First-principles data

When Fe7Ti5 (P-3m1) is calculated with r2SCAN meta-GGA, the energy above hull is 55 meV/atom, the cohesive energy is 4.84 eV/atom, the states at Fermi level is 0.60 per eV per atom, the unenhanced Sommerfeld coefficient is 17.0 mJ/(mol K²) and the density is 6.39 g/cm³.
When Ni2Sr3P3 (Cmcm) is calculated with r2SCAN meta-GGA, the energy above hull is 129 meV/atom, the cohesive energy is 4.04 eV/atom, the states at Fermi level is 0.29 per eV per atom, the unenhanced Sommerfeld coefficient is 5.52 mJ/(mol K²) and the density is 4.68 g/cm³.
We ran r2SCAN+rVV10 on ThAc4P5 (I4/m) and found that its energy above hull is 9 meV/atom, its cohesive energy is 5.68 eV/atom, its states at Fermi level is 0.23 per eV per atom, its unenhanced Sommerfeld coefficient is 5.3 mJ/(mol K²), its density is 7.26 g/cm³ and its formation energy with spin-orbit coupling is -1.738 eV/atom.
We ran PBEsol+DMFT on pyrite-type RhO2 and found that its electronic heat capacity coefficient γ is 10.557 mJ/(mol K²).